Formula & Space group & Functional & Remark & Result \\
\hline
Mg3FeAl12Si4O36B4 & Pm & r2SCAN+U & - & energy above hull 0.0 meV/atom; density 3.00 g/cm³ \\
CrNpMoO6 & P-31c & r2SCAN+U & - & energy above hull 181 meV/atom; density 7.50 g/cm³ \\
TaK7As4 & Pmn21 & r2SCAN+rVV10 & - & energy above hull 0.0 meV/atom; cohesive energy 2.88 eV/atom; density 3.31 g/cm³; formation energy with spin-orbit coupling -0.628 eV/atom \\
AlPdRbF6 & Pnma & DFT (r2SCAN) & - & energy above hull 0.0 meV/atom; cohesive energy 4.43 eV/atom; density 4.25 g/cm³ \\
Tl2PuBr2Cl4 & C2/m & r2SCAN+rVV10 & - & energy above hull 16 meV/atom; cohesive energy 3.47 eV/atom; density 5.75 g/cm³; formation energy with spin-orbit coupling -1.598 eV/atom \\
TcCdO4Br & C2/m & DFT (r2SCAN) & - & energy above hull 8 meV/atom; cohesive energy 4.25 eV/atom; density 3.97 g/cm³ \\
TiPb2GeO6 & P4mm & DFT (r2SCAN) & - & energy above hull 51 meV/atom; cohesive energy 5.17 eV/atom; density 8.01 g/cm³; formation energy with spin-orbit coupling -1.980 eV/atom \\
SnMnRb2Cl6 & Fm-3m & r2SCAN+U+rVV10 & - & energy above hull 41 meV/atom; density 3.17 g/cm³; formation energy with spin-orbit coupling -1.735 eV/atom \\
Sr6N3BrF2 & P-3m1 & DFT (r2SCAN) & - & energy above hull 6 meV/atom; cohesive energy 4.23 eV/atom; density 4.60 g/cm³ \\
Rb3Dy2BiTe6 & C2/m & r2SCAN+rVV10 & 4f levels left out & energy above hull 3 meV/atom; density 5.79 g/cm³ \\
VCuK2S4 & Fddd & r2SCAN+rVV10 & - & energy above hull 0.0 meV/atom; cohesive energy 4.10 eV/atom; density 2.78 g/cm³ \\
Cs2PtTeO6 & P-3m1 & DFT (r2SCAN) & - & energy above hull 0.0 meV/atom; cohesive energy 3.92 eV/atom; density 5.84 g/cm³; formation energy with spin-orbit coupling -1.286 eV/atom \\
Ca4Ag3CsF12 & Im-3 & DFT (r2SCAN) & - & energy above hull 66 meV/atom; cohesive energy 4.54 eV/atom; density 4.37 g/cm³ \\
PuLi2Br6 & P-31c & r2SCAN+rVV10 & - & energy above hull 0.0 meV/atom; cohesive energy 3.42 eV/atom; density 4.86 g/cm³; formation energy with spin-orbit coupling -1.671 eV/atom \\
Bi2Pb6Po2S7 & R-3m & r2SCAN+rVV10 & - & energy above hull 2 meV/atom; cohesive energy 3.50 eV/atom; density 7.98 g/cm³; formation energy with spin-orbit coupling -0.434 eV/atom \\
NpNBr & R-3m & r2SCAN+rVV10 & - & energy above hull 48 meV/atom; cohesive energy 5.51 eV/atom; density 8.56 g/cm³; formation energy with spin-orbit coupling -1.792 eV/atom \\